galena (PbS) by GGA-PBEsol => mean linear thermal expansion coefficient at 300 K 18.43 10⁻⁶/K, mean Grüneisen parameter at 300 K 2.137, heat capacity at constant pressure at 300 K 50.00 J/(mol K), entropy at 298.15 K 88.46 J/(mol K); vs experiment: linear thermal expansion coefficient = 20.3 10⁻⁶/K (cubic), Grüneisen parameter = 2 (NaCl type), heat capacity = 49.4 J/(mol K), standard entropy = 91.3 J/(mol K) (cubic, 298 K)